HSE06+SOC gives holes in the valence band of V2Mg3O8 [R-3m] a Seebeck coefficient at 900 K (doping 1e+18 per cm³) of 853 μV/K, a Seebeck coefficient at 900 K (doping 1e+19 per cm³) of 655 μV/K, a Seebeck coefficient at 900 K (doping 1e+20 per cm³) of 456 μV/K and a Seebeck coefficient at 900 K (doping 1e+21 per cm³) of 258 μV/K.